Calculated properties

RbTl3Sr8BiNb11O40 [Pm, #6] by r2SCANh → conventional cell volume 937.0 Å³, number of atoms in the cell 64
Pd7In [I4/mmm, #139] by r2SCAN+SOC → conventional cell volume 246.7 Å³, number of formula units Z 2
TeMoO6 [P21/m] by rVV10 → conventional cell volume 204.4 Å³, number of atoms in the cell 16
Hg8S6TeSe [Pm, #6] by PET-OMAD-S (machine-learned potential) → conventional cell volume (16 atoms) 428.5 Å³
Y2Sc3N5 [C2/m, #12] by PBEsol → conventional cell volume 249.5 Å³, number of formula units Z 2
KAgPdBr4 [Pmmm, #47] by PET-MAD-S 1.6 (machine-learned potential) → conventional cell volume 208.2 Å³, number of formula units Z 1
Na2HgTe2 [P21/m, #11] by HSE06 → conventional cell volume 286.8 Å³, number of atoms in the cell 10
RbTl4F5 [I4/m, #87] by r2SCAN → conventional cell volume 435.4 Å³, number of atoms in the cell 20
Nb3Mo3CuAl [Pmm2, #25] by LDA → conventional cell volume 122.4 Å³, number of atoms in the cell 8
PtTe [R-3m, #166] by LDA → conventional cell volume (hexagonal axes, Z = 6) 264.1 Å³
HfGeO4 [I41/a] by HSE06 → conventional cell volume 247.4 Å³, number of formula units Z 4, volume per atom 10.31 Å³
double perovskite Cs2KInF6 by r2SCAN → conventional cell volume (40 atoms) 794.8 Å³, volume per atom 19.87 Å³
Sr3MnGaO6 [C2/c, #15] by PBE+U → conventional cell volume 613.8 Å³, number of formula units Z 4
Hf4ZnP [I422] by SevenNet-0 (machine-learned potential) → conventional cell volume (12 atoms) 223.8 Å³, volume per atom 18.65 Å³
Mg16Ti3Si5O32 [Pm, #6] by r2SCANh → conventional cell volume 591.9 Å³, number of formula units Z 1, volume per atom 10.57 Å³
Sc4CoZnGa2 [R-3m, #166] by PBEsol → conventional cell volume (hexagonal axes, 24 atoms) 413.7 Å³